Simulation summary

With DFT-r2SCAN, we obtain for Zr4CoGa (P4/mcc) a cell volume of 233.6 Å³ and a number of atoms in the cell of 12.
With TM, we obtain for orthorhombic Ba4SSe3 (#65) a volume of the conventional unit cell of 560.7 Å³, a number of formula units Z of 2 and a volume per atom of 35.04 Å³.
With DFT-r2SCAN, we obtain for CoPd5Pb2Bi2Se4 (P2/m) a cell volume V (14 atoms) of 298.8 Å³ and a volume per atom of 21.34 Å³.
Calculations on gaspéite (NiCO3) with PBE+D3 (remark: D3 may have made this false) yield a volume of the unit cell (hexagonal axes, 30 atoms) of 270.9 Å³.